Computed values

GGA-PBEsol run on CuAu-type CuGaS₂ (remark: doubtful: two programs disagree under PBEsol) finished: unit-cell volume = 73.06 Å³, number of atoms in the cell = 4
MACE-MPA-0 (machine-learned potential) run on RbO (Fm-3m) finished: unit-cell volume = 212.4 Å³, number of atoms in the cell = 8, volume per atom = 26.55 Å³
r2SCAN meta-GGA run on Ba₄Y₂ScSbSe₁₀ (No. 8) finished: unit-cell volume (Z = 2) = 1092 Å³
r2SCAN meta-GGA run on NaCN (No. 160) finished: unit-cell volume (hexagonal axes) = 139.2 Å³, number of formula units Z = 3, volume per atom = 15.47 Å³
GGA-PBEsol run on InAl2PAs2 (Immm) finished: unit-cell volume = 225.4 Å³, number of formula units Z = 2
r2SCAN+rVV10 run on PbReO₄F (No. 4) finished: unit-cell volume = 203.4 Å³, number of atoms in the cell = 14
CHGNet 0.3.0 (machine-learned potential) run on B2 ScRu (Pm-3m) finished: unit-cell volume (Z = 1) = 33.11 Å³
GGA-PBEsol run on TiRuIrAl (P4mm) finished: unit-cell volume = 55.31 Å³, number of atoms in the cell = 4
DFT-LDA run on ordered Ga₀.₅Al₀.₅As₀.₅P₀.₂₅Sb₀.₂₅ (No. 3) finished: unit-cell volume = 184.1 Å³, number of atoms in the cell = 8
SevenNet-0 (machine-learned potential) run on BaBi₂O₆ (barium bismuth oxide) (No. 162) finished: unit-cell volume (9 atoms) = 163.3 Å³
optB88-vdW run on Cu₃Al₂InSe₆ (copper aluminum indium selenide) (No. 5) finished: unit-cell volume = 551.3 Å³, number of formula units Z = 2, volume per atom = 22.97 Å³
MACE-MPA-0 (machine-learned potential) run on intermetallic Li₅In₄ (No. 164) finished: unit-cell volume (Z = 1) = 175.6 Å³